Q: What does r²SCAN+rVV10 give for orthorhombic tantalum iridium telluride in Pmn2_1, #31?
A: The unit cell volume is 641.5 Å³, the number of formula units Z is 4 and the volume per atom is 26.73 Å³.

Q: What does r²SCAN+D4 give for inverse spinel magnesium indium sulfide in Imma, #74?
A: The unit cell volume is 616.8 Å³ and the number of atoms in the cell is 28.

Task: estimate the DFT-LDA result for rhombohedral cesium nitrate in R32, #155.
Answer: unit cell volume (hexagonal axes, 15 atoms) 312.3 Å³

Task: estimate the PET-OMat-S+D3(BJ) (machine-learned potential) result for Cd5Se3Te2 in Imm2.
Answer: unit cell volume (20 atoms) 618.9 Å³ and volume per atom 30.95 Å³

Q: What does r²SCAN+rVV10 give for triclinic Pb7LaGdTh7Cl48 in P1, #1?
A: The unit cell volume is 1982 Å³, the number of atoms in the cell is 64 and the volume per atom is 30.97 Å³.

Task: estimate the DFT (PBEsol) result for tetragonal Rb3CrBr6 in I4/mmm, #139.
Answer: unit cell volume 778.8 Å³ and number of formula units Z 2

Q: What does MS1 give for orthorhombic ordered Na0.25K0.75Br in Cmmm, #65?
A: The unit cell volume (16 atoms) is 554.1 Å³.

Q: What does r2SCAN meta-GGA give for cubic BaZn13 in Fm-3c, #226?
A: The unit cell volume (Z = 8) is 1812 Å³ and the volume per atom is 16.18 Å³.

Task: estimate the r²SCAN+rVV10 result for cubic ScAgGe in F-43m, #216.
Answer: unit cell volume 238.9 Å³, number of atoms in the cell 12 and volume per atom 19.91 Å³

Q: What does DFT (PBEsol) give for trigonal ordered HfMo0.5W0.5Fe4 in P3m1, #156 (remark: doubtful)?
A: The unit cell volume is 149.3 Å³ and the number of atoms in the cell is 12.

Q: What does DFT (PBEsol) give for trigonal MgCd5S3Se3 in P3m1, #156?
A: The unit cell volume is 313.8 Å³, the number of atoms in the cell is 12 and the volume per atom is 26.15 Å³.

Task: estimate the r2SCAN meta-GGA result for triclinic Ba3CrNb32O56 in P1, #1.
Answer: unit cell volume (Z = 1) 1151 Å³

Q: What does DFT-LDA give for beta-mercury sulfide in F-43m, #216?
A: The unit cell volume (Z = 4) is 197.7 Å³.

Task: estimate the r²SCAN+D3(BJ) result for monoclinic NbMo2SSe5 in Cm, #8.
Answer: unit cell volume (18 atoms) 367.6 Å³

Task: estimate the r²SCAN+rVV10 result for tetragonal LuScSe2 in P4/mmm, #123.
Answer: unit cell volume 84.15 Å³ and number of formula units Z 1

Task: estimate the DFT (PBE) result for Ba2AgAuBi2 in P-6m2.
Answer: unit cell volume 204.5 Å³ and number of atoms in the cell 6

Task: estimate the r2SCAN meta-GGA result for Y2CoSi2 in C2/m.
Answer: unit cell volume 378.0 Å³ and number of atoms in the cell 20

Task: estimate the r²SCAN+D3(BJ) result for Ag2ZnSiSSe3 in Cm.
Answer: unit cell volume 364.6 Å³ and number of formula units Z 2

Q: What does SOGGA11 give for orthorhombic BaPdSn3 in Fmm2, #42?
A: The unit cell volume (Z = 4) is 568.5 Å³ and the volume per atom is 28.43 Å³.

Task: estimate the r2SCAN meta-GGA result for orthorhombic Sc3NiC4 in Immm, #71.
Answer: unit cell volume 177.6 Å³ and number of formula units Z 2

Task: estimate the r²SCAN+rVV10 result for monoclinic Ba2CuAsO in P2_1/m, #11.
Answer: unit cell volume 241.9 Å³, number of atoms in the cell 10 and volume per atom 24.19 Å³

Task: estimate the DFT (PBEsol) result for monoclinic GST in Cm, #8.
Answer: unit cell volume 538.4 Å³ and number of atoms in the cell 18

Task: estimate the PET-OMAD-S (machine-learned potential) result for SnSi3 in R3m.
Answer: unit cell volume (hexagonal axes) 558.8 Å³ and number of atoms in the cell 24

Task: estimate the DFT (PBEsol) result for tetragonal CdIr2Ge2 in I4/mmm, #139.
Answer: unit cell volume 171.8 Å³ and number of formula units Z 2